Compound & Space group & Case & Functional & μ_spin(q = 0) [Bohr magnetons] & μ_spin(q = -1) [Bohr magnetons] & μ_spin(q = -2) [Bohr magnetons] & μ_spin(q = -3) [Bohr magnetons] \\
\hline
HfO2 & Pca21 & Ti on Hf's site next to Y on Hf's site & HSE06 & 1 & 0 & 1 & 2 \\